NbPb4Se2 in No. 156 (wavelength: 633, thickness: 10) was studied in r²SCAN+rVV10, where its smallest principal plasma frequency ħω_p equals 1.17 eV, its reflectivity R(λ = 633 nm) equals 60 %, its quasi-static Q_LSPR (−ε1/ε2) at 633 nm equals 0.23, its lightness L* equals 81, its redness (a*) equals 1 and its b* value equals -1.